formula & symmetry & method & remark & result \\
\hline
MnP-type cobalt arsenide & - & PBE & - & net magnetic moment 0.23 μB per formula unit \\
La6RhSb2 & P-62m & r²SCAN+rVV10 & - & total magnetic moment per formula unit 1.55 μB \\
L12 FePd3 & - & r²SCAN & - & magnetic moment 4.45 μB per formula unit \\
LaY2Ag & P4/mmm & r²SCAN & - & net moment per formula unit 0.00 μB \\
CMg2N2O & C2/c & r²SCAN+rVV10 & - & total spin moment 0.00 μB/formula unit \\
Cu4TiZr & P4/mmm & r²SCAN & - & total magnetic moment 0.27 μB per formula unit \\
MnOs4Co2Pd & I4/mmm & r²SCAN & doubtful: it relaxed to a cell whose proportions differ from the given one's by over 8%; another spin order may be lower & total spin moment 7.88 μB/formula unit \\
GeTi2Zr & Cmcm & r²SCAN & - & magnetic moment 0.00 μB per formula unit \\